First-principles data

We ran r²SCAN on Al4Ge2Y3 (C2/m, no. 12) and found that its 4p orbital population per Ge atom (occupied states) is 3.1 and its occupied Ge 4p band centre relative to EF is -3.46 eV.
When a-(SiO2)0.93(K2O)0.07 is calculated with r2SCAN+rVV10 (remark: a learned potential made the glass), the dens. is 2.202 g/cm^3, the Young's modulus is 52.845 GPa, the average cation CN is 4.379, the bond length (mean) is 1.902 Å and the E_form is -2.933 eV per atom.